First-principles data

rhombohedral AgLiSe in R-3m was studied in r²SCAN+D4, where its unit cell volume (hexagonal axes, Z = 12) equals 717.1 Å³. Within MACE-MPA-0 (machine-learned potential), orthorhombic VLaSrO4 in Cmcm is found to have a volume of the unit cell (Z = 4) of 390.4 Å³. BaCuSnGe2 in I4mm was studied in r²SCAN+SOC, where its cell volume V equals 232.2 Å³, its number of formula units Z equals 2 and its volume per atom equals 23.22 Å³. Within DFT (r2SCAN), monoclinic SiAs9 in C2/m is found to have a volume of the unit cell (Z = 4) of 2179 Å³. LuSc2Pd4Si4 in Immm was studied in DFT (r2SCAN), where its unit-cell volume (22 atoms) equals 360.1 Å³. Within MACE-MPA-0 (machine-learned potential), rhombohedral NbTaC2 in R-3m is found to have a cell volume (hexagonal axes) of 135.9 Å³ and a number of formula units Z of 3. Within DFT (r2SCAN), tetragonal RuNiW2 in P4/mmm is found to have a unit cell volume (4 atoms) of 55.56 Å³. trigonal ZrTaHf2S8 in P3m1 was studied in optB88-vdW, where its cell volume equals 261.7 Å³ and its number of formula units Z equals 1. Within WC, hexagonal lithium zinc arsenide in P6_3/mmc is found to have a volume of the conventional unit cell (6 atoms) of 107.0 Å³. orthorhombic AIS in Amm2 was studied in DFT-PBEsol, where its conventional cell volume equals 769.9 Å³ and its number of formula units Z equals 8. FeScAs2O8 in P2/m was studied in r²SCAN+U, where its cell volume V equals 122.4 Å³, its number of formula units Z equals 1 and its volume per atom equals 10.20 Å³. Within DFT (r2SCAN), orthorhombic dipotassium tellurate in Pbcn is found to have a unit cell volume (Z = 4) of 446.3 Å³ and a volume per atom of 15.94 Å³.